formula & symmetry & method & result \\
\hline
rhombohedral Pb$_4$MgS$_5$ & No. 166 & PET-MAD-S 1.6 (machine-learned potential) & elastic constant C44 41.20 GPa; Poisson's ratio (Hill average) 0.299; longitudinal speed of sound in a polycrystal 3.768 km/s; transverse speed of sound in a polycrystal 2.016 km/s; elastic Debye temperature 229.6 K \\
trigonal HgGeTe & No. 156 & r2SCAN+rVV10 & calculated band gap 0.00 eV \\